When cubic WTi (Fd-3m) is calculated with PBEsol+DMFT, the Sommerfeld coefficient γ is 8.640 mJ/(mol K²).

We ran PBEsol+DMFT on orthorhombic HfSc₃Ni₂ (Fmm2) and found that its Sommerfeld coefficient γ is 23.676 mJ/(mol K²).

When monoclinic NaLiRu₂O₆ (C2) is calculated with PBEsol+DMFT, the Sommerfeld coefficient γ is 11.04 mJ/(mol K²).

We ran PBEsol+DMFT on HfMoCu (P4/nmm) and found that its Sommerfeld coefficient γ is 3.372 mJ/(mol K²).

We ran PBEsol+DMFT on corundum-type V2O3 (R-3c) and found that its Sommerfeld coefficient γ is 76.70 mJ/(mol K²).

When hexagonal MnIr₃ (P6₃/mmc) is calculated with PBEsol+DMFT (remark: not the ground state), the Sommerfeld coefficient γ is 22.028 mJ/(mol K²).

We ran PBEsol+DMFT on VCo (Pm-3m) and found that its Sommerfeld coefficient γ is 25.90 mJ/(mol K²).

We ran PBEsol+DMFT on triclinic Co₄PdPt₅Ni₂ (P1) and found that its Sommerfeld coefficient γ is 261.2 mJ/(mol K²).

We ran PBEsol+DMFT on orthorhombic Hf₂CoN (Cmcm) and found that its Sommerfeld coefficient γ is 7.940 mJ/(mol K²).

When orthorhombic TaNbSi (Fmmm) is calculated with PBEsol+DMFT, the Sommerfeld coefficient γ is 3.876 mJ/(mol K²).

We ran PBEsol+DMFT on L12 VRh₃ ((111)-plane biaxial strain: +2.4%, cell clamped out of plane) and found that its Sommerfeld coefficient γ is 7.112 mJ/(mol K²).

When tetragonal IrPd₈ (I4/mmm) (with the lattice vectors of IrFe₈) is calculated with PBEsol+DMFT, the Sommerfeld coefficient γ is 25.236 mJ/(mol K²).

We ran PBEsol+DMFT on cubic MgRuCoSi (F-43m) and found that its Sommerfeld coefficient γ is 4.040 mJ/(mol K²).

We ran PBEsol+DMFT on the (100) surface of LaCo2SiP (I4mm) (5.9 Å film) and found that its Sommerfeld coefficient γ is 12.450 mJ/(mol K²).

When orthorhombic ZrMoW₂N₂ (Amm2) is calculated with PBEsol+DMFT, the Sommerfeld coefficient γ is 8.700 mJ/(mol K²).

We ran PBEsol+DMFT on monoclinic MoVSe₄ (Pm) and found that its Sommerfeld coefficient γ is 9.846 mJ/(mol K²).

We ran PBEsol+DMFT on TaW2VP4 (C2) and found that its Sommerfeld coefficient γ is 10.000 mJ/(mol K²).

When tetragonal LaRu₂In₂B (P4/mmm) is calculated with PBEsol+DMFT, the Sommerfeld coefficient γ is 6.498 mJ/(mol K²).

When tetragonal ScRhInAl₄ (P4/mmm) is calculated with PBEsol+DMFT, the Sommerfeld coefficient γ is 4.760 mJ/(mol K²).

When hexagonal Hf₂Nb₂C₂SeS (P-6m2) (SL with (m, n) = (1, 1)) is calculated with PBEsol+DMFT, the Sommerfeld coefficient γ is 7.248 mJ/(mol K²).

When trigonal In₃Ag₂Co₂Sb₃ (P3m1) (ε_[1-100] = -3.6%, uniaxial) is calculated with PBEsol+DMFT, the Sommerfeld coefficient γ is 14.94 mJ/(mol K²).

We ran PBEsol+DMFT on tetragonal Hf₂TaNbGe₂ (P-4m2) and found that its Sommerfeld coefficient γ is 5.526 mJ/(mol K²).

We ran PBEsol+DMFT on Ti3Si4 (I4/mmm) (on the lattice of W3Si4) and found that its Sommerfeld coefficient γ is 17.199 mJ/(mol K²).

When IrRh2Pt (P4/mmm) is calculated with PBEsol+DMFT, the Sommerfeld coefficient γ is 10.364 mJ/(mol K²).